{"formula": "monoclinic PdSe6Cl2", "sg": "No. 14", "xc": "r2SCAN+rVV10 shifted to the HSE06 gap", "calculated E_onset − E_g [eV]": 0.15, "energy at which direct absorption first reaches 10 per micrometre [eV]": 2.58, "linear absorption coefficient (direct transitions, 589 nm) [per μm]": 1.2, "ideal solar cell efficiency for a 0.5 μm thick absorber with direct absorption only [%]": 19.6}
{"formula": "β-BaCu4S3", "xc": "r2SCAN shifted to the HSE06 gap", "calculated E_onset − E_g [eV]": 0.59, "energy at which direct absorption first reaches 10 per micrometre [eV]": 2.60, "linear absorption coefficient (direct transitions, 589 nm) [per μm]": 5.2, "ideal solar cell efficiency for a 0.5 μm thick absorber with direct absorption only [%]": 17.2}
{"formula": "monoclinic Mg3IrH5", "sg": "No. 5", "xc": "r2SCAN shifted to the HSE06 gap", "calculated E_onset − E_g [eV]": 1.40, "energy at which direct absorption first reaches 10 per micrometre [eV]": 1.95, "ideal solar cell efficiency for a 0.5 μm thick absorber with direct absorption only [%]": 2.3}
{"formula": "LuCrO4Cl", "sg": "C2/m", "xc": "r2SCAN shifted to the HSE06 gap", "calculated E_onset − E_g [eV]": 0.54, "energy at which direct absorption first reaches 10 per micrometre [eV]": 3.40, "linear absorption coefficient (direct transitions, 589 nm) [per μm]": 0.00, "ideal solar cell efficiency for a 0.5 μm thick absorber with direct absorption only [%]": 5.2}
{"formula": "orthorhombic K3TcO4", "sg": "No. 31", "xc": "r2SCAN shifted to the HSE06 gap", "calculated E_onset − E_g [eV]": 0.20, "energy at which direct absorption first reaches 10 per micrometre [eV]": 3.20, "linear absorption coefficient (direct transitions, 589 nm) [per μm]": 0.00, "ideal solar cell efficiency for a 0.5 μm thick absorber with direct absorption only [%]": 6.9}
{"formula": "trigonal CaNpTcO6", "sg": "No. 163", "xc": "r2SCAN shifted to the HSE06 gap", "calculated E_onset − E_g [eV]": 0.14, "energy at which direct absorption first reaches 10 per micrometre [eV]": 2.59, "linear absorption coefficient (direct transitions, 589 nm) [per μm]": 0.00, "ideal solar cell efficiency for a 0.5 μm thick absorber with direct absorption only [%]": 12.8}
{"formula": "SmErIn2Se4", "sg": "P2/m", "xc": "r2SCAN+rVV10 shifted to the HSE06 gap", "remark": "4f levels left out", "calculated E_onset − E_g [eV]": 1.13, "energy at which direct absorption first reaches 10 per micrometre [eV]": 2.85, "linear absorption coefficient (direct transitions, 589 nm) [per μm]": 0.99, "ideal solar cell efficiency for a 0.5 μm thick absorber with direct absorption only [%]": 8.9}
{"formula": "rhombohedral LiTlO", "sg": "No. 166", "xc": "r2SCAN+rVV10 shifted to the HSE06 gap", "calculated E_onset − E_g [eV]": 0.32, "energy at which direct absorption first reaches 10 per micrometre [eV]": 2.46, "linear absorption coefficient (direct transitions, 589 nm) [per μm]": 0.00, "ideal solar cell efficiency for a 0.5 μm thick absorber with direct absorption only [%]": 11.8}
{"formula": "monoclinic Au2O2(SO4)", "sg": "No. 7", "xc": "r2SCAN shifted to the HSE06 gap", "calculated E_onset − E_g [eV]": 0.11, "energy at which direct absorption first reaches 10 per micrometre [eV]": 3.98, "linear absorption coefficient (direct transitions, 589 nm) [per μm]": 0.00, "ideal solar cell efficiency for a 0.5 μm thick absorber with direct absorption only [%]": 7.9}
{"formula": "Ba4ZrSe6", "sg": "R-3c", "xc": "r2SCAN+rVV10 shifted to the HSE06 gap", "calculated E_onset − E_g [eV]": 0.07, "energy at which direct absorption first reaches 10 per micrometre [eV]": 2.58, "linear absorption coefficient (direct transitions, 589 nm) [per μm]": 0.00, "ideal solar cell efficiency for a 0.5 μm thick absorber with direct absorption only [%]": 14.4}
{"formula": "chalcopyrite CuGaS2", "sg": "No. 122", "xc": "r2SCAN shifted to the HSE06 gap", "calculated E_onset − E_g [eV]": 0.12, "energy at which direct absorption first reaches 10 per micrometre [eV]": 3.27, "linear absorption coefficient (direct transitions, 589 nm) [per μm]": 0.00, "ideal solar cell efficiency for a 0.5 μm thick absorber with direct absorption only [%]": 16.9}
{"formula": "rhombohedral Na4MgNp3N8", "sg": "No. 166", "xc": "r2SCAN shifted to the HSE06 gap", "calculated E_onset − E_g [eV]": 0.44, "energy at which direct absorption first reaches 10 per micrometre [eV]": 3.13, "linear absorption coefficient (direct transitions, 589 nm) [per μm]": 0.00, "ideal solar cell efficiency for a 0.5 μm thick absorber with direct absorption only [%]": 9.9}
{"formula": "monoclinic CsMnSe2", "sg": "No. 15", "xc": "r2SCAN+rVV10 shifted to the HSE06 gap", "calculated E_onset − E_g [eV]": 0.05, "energy at which direct absorption first reaches 10 per micrometre [eV]": 1.60, "linear absorption coefficient (direct transitions, 589 nm) [per μm]": 3.7, "ideal solar cell efficiency for a 0.5 μm thick absorber with direct absorption only [%]": 31.1}
{"formula": "tetragonal HfTi2Pt4Sb4", "sg": "No. 121", "xc": "r2SCAN shifted to the HSE06 gap", "calculated E_onset − E_g [eV]": 0.45, "energy at which direct absorption first reaches 10 per micrometre [eV]": 2.20, "linear absorption coefficient (direct transitions, 589 nm) [per μm]": 3.8, "ideal solar cell efficiency for a 0.5 μm thick absorber with direct absorption only [%]": 17.1}
{"formula": "orthorhombic RbKAs3", "sg": "No. 69", "xc": "r2SCAN+rVV10 shifted to the HSE06 gap", "calculated E_onset − E_g [eV]": 0.02, "energy at which direct absorption first reaches 10 per micrometre [eV]": 1.57, "ideal solar cell efficiency for a 0.5 μm thick absorber with direct absorption only [%]": 25.4}
{"formula": "orthorhombic RbAgNpSe3", "sg": "No. 63", "xc": "r2SCAN+rVV10 shifted to the HSE06 gap", "calculated E_onset − E_g [eV]": 0.16, "energy at which direct absorption first reaches 10 per micrometre [eV]": 2.09, "ideal solar cell efficiency for a 0.5 μm thick absorber with direct absorption only [%]": 24.6}